When HfSeHI (No. 8) is calculated with HSE06+D3, the highest zone-centre vibration of the computed cell is 1142 cm⁻¹.
We ran r²SCAN on In3AlNP3 (No. 8) and found that its highest zone-centre vibration of the computed cell is 660.8 cm⁻¹ and its energy of mixing from In4NP3 and Al4NP3 in the Cm structure is -34.78 meV/atom.
When vanadium(II) chloride (No. 12) (applied [010]–[001] shear of +3%) is calculated with r²SCAN+D3(BJ), the highest zone-centre vibration of the computed cell is 317.5 cm⁻¹, the largest spin moment on one atom is 2.562 μB, the energy relative to the unstrained cell is 0.471 meV/atom and the shear stress is 0.237 GPa.
When Zn3SiGe2P6 (No. 5) is calculated with HSE06, the highest zone-centre vibration of the computed cell is 480.9 cm⁻¹ and the energy of mixing from ZnGeP2 and ZnSiP2 in the P-4m2 structure is -0.589 meV/atom.
When In3ZnPTe2Se2 (No. 1) is calculated with HSE06, the highest zone-centre vibration of the computed cell is 325.9 cm⁻¹ and the energy of mixing from ZnIn3PTe4 and ZnIn3PSe4 in the P1 structure is 6.324 meV/atom.
We ran r²SCAN on Ba2CrNbSO5 (I4mm) (remark: not the ground state) and found that its highest zone-centre vibration of the computed cell is 687.6 cm⁻¹ and its largest spin moment on one atom is 2.603 μB.
We ran PBEsol0+SOC on CaSr2BaSe4 (No. 65) and found that its highest zone-centre vibration of the computed cell is 202.1 cm⁻¹ and its energy of mixing from Ba3CaSe4 and Sr3CaSe4 in the Cmmm structure is -3.03 meV/atom.
We ran EAM (force field) on NiCuAg2 (C2/m) and found that its highest zone-centre vibration of the computed cell is 226.0 cm⁻¹ and its energy of mixing from NiCu3 and NiAg3 in the R-3m structure is 62.42 meV/atom.
We ran PBEsol on ZnSrBaTeO6 (No. 8) and found that its highest zone-centre vibration of the computed cell is 692.1 cm⁻¹.
When BiZr2AsSe2 (No. 8) is calculated with PET-OMAD-S (machine-learned potential), the highest zone-centre vibration of the computed cell is 246.8 cm⁻¹ and the energy of mixing from ZrAsSe and ZrBiSe in the Immm structure is -18.98 meV/atom.
We ran PET-OMat-S (machine-learned potential) on Ca4LaYN4 (P2/m) and found that its highest zone-centre vibration of the computed cell is 490.7 cm⁻¹ and its energy of mixing from Ca2LaN2 and Ca2YN2 in the R-3m structure is 13.29 meV/atom.
When AgTi3 (No. 223) is calculated with EAM (force field), the highest zone-centre vibration of the computed cell is 371.3 cm⁻¹.
We ran HSE06 on BiLiK2 (No. 63) and found that its highest zone-centre vibration of the computed cell is 423.4 cm⁻¹.